Calculated properties

Task: estimate the r2SCAN+rVV10 result for BiSe2 (C2/m, no. 12).
Answer: volume of the unit cell 670.3 Å³, number of formula units Z 8 and volume per atom 27.93 Å³